DFT results

Compound  Space group  Case  Method  Remark  Result  experiment
YOF (yttrium oxide fluoride)  P2_1/c  C_{O}  r²SCAN with HSE06 band edges  further charges may be stable  (−1/−2) defect level above the top of the valence band 4.52 eV; (−1/−2) defect level below the bottom of the conduction band 2.14 eV  -
Be2TeSe  I-42d  F_{Se}  r²SCAN with HSE06 band edges  -  (+1/0) defect level above the top of the valence band 2.14 eV; (+1/0) defect level below the bottom of the conduction band 0.81 eV; (0/−1) defect level above the top of the valence band 2.17 eV; (0/−1) defect level below the bottom of the conduction band 0.78 eV  -
ZnWN2  P63/mmc  Zn vacancy  HSE06  -  (0/−1) defect level above the top of the valence band 0.01 eV; (0/−1) defect level below the bottom of the conduction band 0.95 eV; (−1/−2) defect level above the top of the valence band 0.04 eV; (−1/−2) defect level below the bottom of the conduction band 0.92 eV  -
beta-gallia  C2/m  Fe_{Ga}  r²SCAN  -  (+1/0) defect level above the top of the valence band 0.58 eV; (0/−1) defect level above the top of the valence band 3.19 eV  Ga2O3 (β, C2/m): defect level below the conduction band = 0.8 eV (for Fe, deep acceptor, mainly on octahedral Ga(II) site)
SmNa3Br6  R-3  Sm_{i}  r²SCAN+rVV10 with HSE06 band edges  4f levels left out  (0/−1) defect level above the top of the valence band 5.26 eV; (0/−1) defect level below the bottom of the conduction band 0.33 eV  -
CrVO4-type indium(III) phosphate  Cmcm  V_{O}, 8f (0, 0.25, 0.06)  r²SCAN with HSE06 band edges  further charges may be stable  (+2/+1) defect level above the top of the valence band 1.50 eV; (+2/+1) defect level below the bottom of the conduction band 2.96 eV; (+1/0) defect level above the top of the valence band 1.77 eV; (+1/0) defect level below the bottom of the conduction band 2.69 eV  -
InP (indium(III) phosphide)  -  V_{P}-Sn_{In} pair  HSE06  -  (+2/0) defect level above the top of the valence band 0.80 eV; (+2/0) defect level below the bottom of the conduction band 0.55 eV  -
TaI2Cl2  Immm  S_{Cl}  r²SCAN+rVV10 with HSE06 band edges  -  (+1/0) defect level above the top of the valence band 0.54 eV; (+1/0) defect level below the bottom of the conduction band 1.46 eV; (0/−1) defect level above the top of the valence band 1.16 eV; (0/−1) defect level below the bottom of the conduction band 0.84 eV  -
Ba3BO3P  P6_3/mmc  Be_{B}  HSE06  -  (0/−1) defect level above the top of the valence band 0.05 eV; (0/−1) defect level below the bottom of the conduction band 2.22 eV  -
rhombohedral germanium monotelluride  -  Cl_{Te}  HSE06  further charges may be stable  (+1/0) defect level above the top of the valence band 0.73 eV; (+1/0) defect level below the bottom of the conduction band 0.00 eV  -
Ga2Sr3P4  C2/c  Ga_{i}  r²SCAN with HSE06 band edges  further charges may be stable  (+3/+1) defect level above the top of the valence band 0.53 eV; (+3/+1) defect level below the bottom of the conduction band 1.25 eV; (+1/0) defect level above the top of the valence band 1.54 eV; (+1/0) defect level below the bottom of the conduction band 0.23 eV  -
Cu2CdGeTe2Se2  C2  Er on Cd's site  r²SCAN+rVV10 with HSE06 band edges  4f levels left out  (+1/0) defect level above the top of the valence band 0.78 eV; (+1/0) defect level below the bottom of the conduction band 0.01 eV  -